Computed values

| crystal | space group | system | functional | calculated VBM–CBM gap [eV] |
|---|---|---|---|---|
| Na₄ZnP₆O₁₈·6H₂O | P1̄, #2 | - | HSE06 hybrid DFT | 7.15 |
| Ta2NbRu2Cu | - | (110) film, about 8 Å thick | HSE06 hybrid DFT | 0.00 |